Calculated properties

Crystal; Space group; Method; Result
wurtzite InSb; -; r2SCAN; volume of the unit cell (Z = 2) 140.9 Å³
YFe3GaB; P6/mmm; r2SCAN; "volume of the unit cell 163.9 Å³; number of atoms in the cell 12"